Simulation summary

r2SCAN meta-GGA gives the (10-17) surface of rhombohedral RbCd4P3 (space group R-3m) a surface energy per unit area of 0.5 J/m2.
DFT (PBEsol) gives the (10-10) surface of hexagonal Ca2RhZn3 (space group P63/mmc) (13.8-Å-thick slab) a surface energy per unit area of 0.8 J/m2.
PET-MAD-S 1.6 (machine-learned potential) predicts that the (100) surface of orthorhombic ZrRuAl (space group Cmcm) (6.1-Å-thick slab) has a surface energy per unit area of 2.2 J/m2.
r2SCAN+rVV10 predicts that the (01-12) surface of trigonal Bi2Se (space group P-3m1) (top layer Bi, then Bi and Se) has a surface energy per unit area of 0.6 J/m2.